AlAs0.5P0.3125Sb0.1875/In0.4375Al0.5625P on GaAs(001) was studied in HSE06 with spin–orbit coupling, where its E_v(AlAs₀.₅P₀.₃₁₂₅Sb₀.₁₈₇₅) - E_v(In₀.₄₃₇₅Al₀.₅₆₂₅P) equals 0.537 eV, its theoretical E_g(AlAs₀.₅P₀.₃₁₂₅Sb₀.₁₈₇₅) equals 1.597 eV and its theoretical E_g(In₀.₄₃₇₅Al₀.₅₆₂₅P) equals 2.177 eV.